Calculated properties

When BaScNpO₆ [P-31c, trigonal] is calculated with r2SCAN+SOC, the valence spin splitting is 0.00 meV, the valence spin splitting coefficient α is 0.00 eV Å, the conduction spin splitting is 0.00 meV and the conduction spin splitting coefficient α is 0.00 eV Å.
When Ca₃Ga₂Si₃O₁₂ garnet is calculated with r2SCAN+SOC, the valence spin splitting is 0.00 meV, the valence spin splitting coefficient α is 0.00 eV Å, the conduction spin splitting is 0.00 meV and the conduction spin splitting coefficient α is 0.00 eV Å.